Computed values

When ordered Hg<sub>0.5</sub>Cd<sub>0.5</sub>Te (R3m) is calculated with PBE, the unit cell volume (hexagonal axes) is 435.6 Å³, the number of atoms in the cell is 12 and the volume per atom is 36.30 Å³.